Simulation summary

orthorhombic Na2 Te2 Zn1 (#72) by HISS → computed bandgap energy E_g from HISS 2.63 eV, computed difference between the lowest direct and fundamental band gaps (E_dir − E_g) in HISS 0.54 eV